At the PBEsol level, Hf2InB2 in Cmmm, orthorhombic shows a unit-cell volume (10 atoms) of 144.5 Å³ and a volume per atom of 14.45 Å³.